First-principles data

* BaAu2 (P6/mmm): DFT (PBEsol) unit cell volume 80.77 Å³, number of formula units Z 1